Computed values

- tetragonal Li2Cu2O(SO4)2 (P42): r²SCAN vibrational entropy (50 K) 21 J/(mol K), vibrational entropy (100 K) 74 J/(mol K), vibrational entropy (200 K) 178 J/(mol K), vibrational entropy (298 K) 268 J/(mol K), vibrational entropy (600 K) 472 J/(mol K), vibrational entropy (1000 K) 646 J/(mol K)
- orthorhombic Rb2SnO2 (P212121): r²SCAN vibrational entropy (50 K) 34.0 J/(mol K), vibrational entropy (100 K) 78.5 J/(mol K), vibrational entropy (200 K) 141.5 J/(mol K), vibrational entropy (298 K) 184.0 J/(mol K), vibrational entropy (600 K) 266.0 J/(mol K), vibrational entropy (1000 K) 328.5 J/(mol K)
- orthorhombic Ba3BiO3Cl3 (Pnma): r2SCAN+rVV10 vibrational entropy (50 K) 55 J/(mol K), vibrational entropy (100 K) 141 J/(mol K), vibrational entropy (200 K) 268 J/(mol K), vibrational entropy (298 K) 355 J/(mol K), vibrational entropy (600 K) 520 J/(mol K), vibrational entropy (1000 K) 646 J/(mol K)
- rhombohedral cesium hexafluorouranate(V) (CsUF6) (R-3): r2SCAN+U vibrational entropy (50 K) 57.6 J/(mol K), vibrational entropy (100 K) 124.8 J/(mol K), vibrational entropy (200 K) 220.8 J/(mol K), vibrational entropy (298 K) 287.2 J/(mol K), vibrational entropy (600 K) 416.8 J/(mol K), vibrational entropy (1000 K) 516.8 J/(mol K)
- hexagonal ordered BaTe0.5S0.5 (P63/mmc): r2SCAN+rVV10 vibrational entropy (50 K) 15.8 J/(mol K), vibrational entropy (100 K) 39.4 J/(mol K), vibrational entropy (200 K) 70.4 J/(mol K), vibrational entropy (298 K) 89.6 J/(mol K), vibrational entropy (600 K) 124.0 J/(mol K), vibrational entropy (1000 K) 149.4 J/(mol K)
- monoclinic SnAs2O4 (P21/c): r²SCAN vibrational entropy (50 K) 23.8 J/(mol K), vibrational entropy (100 K) 60.9 J/(mol K), vibrational entropy (200 K) 126.0 J/(mol K), vibrational entropy (298 K) 176.4 J/(mol K), vibrational entropy (600 K) 282.8 J/(mol K), vibrational entropy (1000 K) 368.2 J/(mol K)
- PtSiSb (Pbca): r²SCAN vibrational entropy (50 K) 8.1 J/(mol K), vibrational entropy (100 K) 29.4 J/(mol K), vibrational entropy (200 K) 66.0 J/(mol K), vibrational entropy (298 K) 92.1 J/(mol K), vibrational entropy (600 K) 141.6 J/(mol K), vibrational entropy (1000 K) 179.4 J/(mol K)
- orthorhombic YNiGe3 (Cmmm): r²SCAN vibrational entropy (50 K) 15.5 J/(mol K), vibrational entropy (100 K) 55.5 J/(mol K), vibrational entropy (200 K) 121.5 J/(mol K), vibrational entropy (298 K) 167.0 J/(mol K), vibrational entropy (600 K) 251.0 J/(mol K), vibrational entropy (1000 K) 314.0 J/(mol K)
- tetragonal AgInSiSe4 (I-4): r2SCAN+rVV10 vibrational entropy (50 K) 50.4 J/(mol K), vibrational entropy (100 K) 114.1 J/(mol K), vibrational entropy (200 K) 207.2 J/(mol K), vibrational entropy (298 K) 270.2 J/(mol K), vibrational entropy (600 K) 387.1 J/(mol K), vibrational entropy (1000 K) 475.3 J/(mol K)
- Pd9Si2 (Pnma): r²SCAN vibrational entropy (50 K) 43 J/(mol K), vibrational entropy (100 K) 136 J/(mol K), vibrational entropy (200 K) 285 J/(mol K), vibrational entropy (298 K) 385 J/(mol K), vibrational entropy (600 K) 570 J/(mol K), vibrational entropy (1000 K) 708 J/(mol K)
- orthorhombic Gd3InO6 (Cmc21): r²SCAN vibrational entropy (50 K) 20 J/(mol K), vibrational entropy (100 K) 67 J/(mol K), vibrational entropy (200 K) 160 J/(mol K), vibrational entropy (298 K) 235 J/(mol K), vibrational entropy (600 K) 392 J/(mol K), vibrational entropy (1000 K) 515 J/(mol K)
- BiFeSbO6 (P312): r2SCAN+U vibrational entropy (50 K) 12.6 J/(mol K), vibrational entropy (100 K) 45.9 J/(mol K), vibrational entropy (200 K) 119.7 J/(mol K), vibrational entropy (298 K) 183.6 J/(mol K), vibrational entropy (600 K) 321.3 J/(mol K), vibrational entropy (1000 K) 431.1 J/(mol K)
- Cu3VSe2S2 (Cmm2): r²SCAN vibrational entropy (50 K) 27.2 J/(mol K), vibrational entropy (100 K) 81.6 J/(mol K), vibrational entropy (200 K) 176.8 J/(mol K), vibrational entropy (298 K) 245.6 J/(mol K), vibrational entropy (600 K) 377.6 J/(mol K), vibrational entropy (1000 K) 478.4 J/(mol K)
- rhombohedral KNdS2 (R-3m): r2SCAN+rVV10 vibrational entropy (50 K) 13.6 J/(mol K), vibrational entropy (100 K) 45.2 J/(mol K), vibrational entropy (200 K) 98.4 J/(mol K), vibrational entropy (298 K) 134.8 J/(mol K), vibrational entropy (600 K) 202.4 J/(mol K), vibrational entropy (1000 K) 252.8 J/(mol K)
- gamma-tellurium dioxide (TeO2): r²SCAN vibrational entropy (50 K) 7.8 J/(mol K), vibrational entropy (100 K) 22.5 J/(mol K), vibrational entropy (200 K) 49.5 J/(mol K), vibrational entropy (298 K) 70.8 J/(mol K), vibrational entropy (600 K) 116.1 J/(mol K), vibrational entropy (1000 K) 152.7 J/(mol K); vs experimental value: TeO2 (P41212): standard entropy 16.99 cal/(mol K) (298 K)
- rhombohedral AuScS2 (R-3m): r²SCAN vibrational entropy (50 K) 24.4 J/(mol K), vibrational entropy (100 K) 53.2 J/(mol K), vibrational entropy (200 K) 100.8 J/(mol K), vibrational entropy (298 K) 134.8 J/(mol K), vibrational entropy (600 K) 200.8 J/(mol K), vibrational entropy (1000 K) 251.2 J/(mol K)
- C14 ZrAl2 (P63/mmc): r²SCAN vibrational entropy (50 K) 2.4 J/(mol K), vibrational entropy (100 K) 15.9 J/(mol K), vibrational entropy (200 K) 48.0 J/(mol K), vibrational entropy (298 K) 72.9 J/(mol K), vibrational entropy (600 K) 121.8 J/(mol K), vibrational entropy (1000 K) 159.3 J/(mol K)
- monoclinic BiTeO4 (C2): r²SCAN vibrational entropy (50 K) 15.6 J/(mol K), vibrational entropy (100 K) 43.8 J/(mol K), vibrational entropy (200 K) 96.0 J/(mol K), vibrational entropy (298 K) 139.2 J/(mol K), vibrational entropy (600 K) 230.4 J/(mol K), vibrational entropy (1000 K) 303.6 J/(mol K)
- Ag6SiO4(SeO4) (I41/amd): r²SCAN vibrational entropy (50 K) 67 J/(mol K), vibrational entropy (100 K) 174 J/(mol K), vibrational entropy (200 K) 336 J/(mol K), vibrational entropy (298 K) 454 J/(mol K), vibrational entropy (600 K) 698 J/(mol K), vibrational entropy (1000 K) 893 J/(mol K)
- tetragonal CsYSe4 (P4/nbm): r2SCAN+rVV10 vibrational entropy (50 K) 40.8 J/(mol K), vibrational entropy (100 K) 104.4 J/(mol K), vibrational entropy (200 K) 192.6 J/(mol K), vibrational entropy (298 K) 249.0 J/(mol K), vibrational entropy (600 K) 351.6 J/(mol K), vibrational entropy (1000 K) 427.8 J/(mol K)
- tetragonal Ca2CuO2Br2 (I4/mmm): r2SCAN+rVV10 vibrational entropy (50 K) 19.6 J/(mol K), vibrational entropy (100 K) 66.5 J/(mol K), vibrational entropy (200 K) 148.4 J/(mol K), vibrational entropy (298 K) 207.2 J/(mol K), vibrational entropy (600 K) 321.3 J/(mol K), vibrational entropy (1000 K) 408.1 J/(mol K)
- FeB-type hafnium monosilicide (HfSi): r²SCAN vibrational entropy (50 K) 4.0 J/(mol K), vibrational entropy (100 K) 15.4 J/(mol K), vibrational entropy (200 K) 37.2 J/(mol K), vibrational entropy (298 K) 53.6 J/(mol K), vibrational entropy (600 K) 86.2 J/(mol K), vibrational entropy (1000 K) 111.2 J/(mol K)
- hexagonal La3CuSiS7 (P63): r²SCAN vibrational entropy (50 K) 35 J/(mol K), vibrational entropy (100 K) 115 J/(mol K), vibrational entropy (200 K) 257 J/(mol K), vibrational entropy (298 K) 359 J/(mol K), vibrational entropy (600 K) 557 J/(mol K), vibrational entropy (1000 K) 707 J/(mol K)
- perovskite NaCoF3: r2SCAN+U vibrational entropy (50 K) 8.5 J/(mol K), vibrational entropy (100 K) 34.0 J/(mol K), vibrational entropy (200 K) 87.0 J/(mol K), vibrational entropy (298 K) 128.0 J/(mol K), vibrational entropy (600 K) 209.5 J/(mol K), vibrational entropy (1000 K) 271.5 J/(mol K)